Compound; Symmetry; System; Method; Result
trigonal H3IPb2; P-3m1, #164; -; r2SCAN; "power reflection coefficient at 589 nm 37.72 %; refractive index at a wavelength of 589 nm 4.077; absorption index k at 589 nm 0.639; refractive index at a wavelength of 193 nm 1.078; absorption index k at 193 nm 1.847"
monoclinic As4Ni2Pd2TiZr2; Pm, #6; +3% biaxial strain in the (001) plane, other dimensions held; r2SCAN; "power reflection coefficient at 589 nm 51.10 %; refractive index at a wavelength of 589 nm 3.419; absorption index k at 589 nm 2.905; refractive index at a wavelength of 193 nm 1.780; absorption index k at 193 nm 2.019"
tetragonal Cl2I2K2Mg; I4/mmm, #139; -; G0W0+BSE; "power reflection coefficient at 589 nm 8.779 %; refractive index at a wavelength of 589 nm 1.842"
hexagonal zirconium lead cadmium carbide Zr4PbCdC2; P-6m2, #187; on the lattice of Zr4GeCdC2; PBEsol; "power reflection coefficient at 589 nm 50.97 %; refractive index at a wavelength of 589 nm 2.950; absorption index k at 589 nm 2.909; refractive index at a wavelength of 193 nm 1.947; absorption index k at 193 nm 2.164"